DFT results

lanthanum orthoantimonate [Cmc2$_1$] was studied in HSE06, where its total magnetic moment per formula unit equals 0.00 μB.
copper zinc aluminum telluride (CuZnAlTe$_3$) [Cm] was studied in r2SCAN+rVV10, where its total spin moment equals 0.00 μB per formula unit.
Co$_2$OCl$_2$ [P-3m1] was studied in r2SCAN+rVV10, where its magnetic moment equals 0.00 μB/formula unit.
Within r²SCAN, Si$_2$BON$_3$ [Ima2] is found to have a magnetic moment per formula unit of 0.00 μB.
Within PBE, cesium silver sulfide (Cs$_5$AgS$_2$) [Imm2] is found to have a magnetic moment of 0.00 μB per formula unit.
Within LDA, barium chromium sulfide (BaCrS$_2$) [P4/nmm] (remark: other calculations of this phase find no net moment) is found to have a net moment per formula unit of 3.79 μB.
Within r²SCAN, Sr$_2$GeS$_4$ [Ama2] is found to have a magnetic moment of 0.00 μB/formula unit.
magnesium thorium oxide (Mg$_2$ThO$_4$) [P4/nmm] was studied in r2SCAN+U, where its magnetic moment equals 0.00 μB/formula unit.
Within r2SCAN+rVV10, lanthanum magnesium gallium telluride (LaMgGaTe$_4$) [Pnma] is found to have a total magnetic moment per formula unit of 0.00 μB.
Within r²SCAN, LuP3O9 [Cc] is found to have a net magnetic moment of 0.00 μB per formula unit.
Ca3LaSb3 [P213] was studied in r2SCAN+rVV10, where its net magnetisation per formula unit equals 0.00 μ_B.
zinc indium nitride (Zn$_7$In$_5$N$_8$) [P3m1] was studied in r2SCANh, where its total magnetic moment per formula unit equals 0.00 μB.
Within rev-vdW-DF2, diboron tetrafluoride [P2$_1$/c] is found to have a total magnetization of 0.00 μB per formula unit.
Within r²SCAN, Tl$_3$GeTe$_3$ [R-3] is found to have a total magnetic moment of 0.00 μB per formula unit.
lithium metagermanate [Cmc2$_1$] was studied in r²SCAN, where its net magnetic moment equals 0.00 μB per formula unit.
potassium silver nickel fluoride (K$_3$AgNi$_2$F$_9$) [C2/m] was studied in r2SCAN+U, where its total magnetic moment equals 0.00 μB per formula unit.